Calculated properties

C14H14CdCl2N2O4 in P-1, No. 2
functional: r2SCAN+rVV10
mh* along b: 1.3 m0
hole mass 9° off the c-axis: 5.1 m0

aluminum (Al) in I4/mmm, No. 139, (110) surface plane, film 4.0 angstroms in thickness
functional: DFT (r2SCAN)
remark: doubtful
density of states N(E) averaged over approximately EF ± 0.2 eV: 0.516 states/eV per atom

delafossite CuAlO2 in R-3m, +1% uniaxial strain along [0001]
functional: mTASK
average electron effective mass: 0.71 m0

CsMoO3(IO3) in Pna21
functional: hybrid DFT (HSE06)
computed energy band gap: 3.79 eV
experiment: band gap = 3.1 eV (approximate)

CaLaCrSnO6 in Pc, No. 7
functional: r2SCAN+U
electric field gradient Vzz at Ca: -2.33 ×10²¹ V/m²
quadrupole asymmetry parameter for calcium: 0.11
absolute value of the nuclear quadrupole coupling constant of calcium: 2.30 MHz
Ca NQR frequency ν_NQR (highest line): 0.491 MHz
electric field gradient Vzz at La: -12.3 ×10²¹ V/m²
quadrupole asymmetry parameter for lanthanum: 0.36

CaAuZn2Ge in I4mm, No. 107
functional: r2SCAN+SOC
E_form: -0.52 eV atom⁻¹

ZrB2(10-11)/ScPtSb(110) stack
functional: r2SCAN+rVV10
shortest interatomic distance across the interface: 2.36 Å
potential step due to the interface dipole: -0.01 eV

LaAu4Ga3 in P4/mmm, No. 123
functional: DFT (r2SCAN)
volume: 20.1 Å^3/atom

SrFe2O4 in P21/m
functional: r2SCAN+U
spacing between the uppermost valence band and the next one of like spin: 0.04 eV

phospham (PN2H) in P2/c, No. 13
functional: DFT (r2SCAN)
largest phonon frequency in the Brillouin zone: 3495 1/cm
highest longitudinal-optic mode frequency at the Brillouin zone centre: 3495 1/cm
⟨ωph⟩: 895 1/cm
ΘD from the first moment of the phonon DOS: 1716 K
width of the largest phonon bandgap: 2009 1/cm
phonon zero-point energy EZP: 166.4 meV atom⁻¹

CaIrCuGe2 in I-4m2, No. 119
functional: DFT (r2SCAN)
wavelength of the reflectance dip: 530 nm
R at the reflectance dip: 30 %

CaYCuSi3 in Fmmm, No. 69
functional: DFT (r2SCAN)
Bader partial charge averaged over Ca sites: 1.38 e
Bader partial charge averaged over Y sites: 1.69 e
Bader partial charge averaged over Cu sites: -0.75 e
Bader partial charge averaged over Si sites: -0.77 e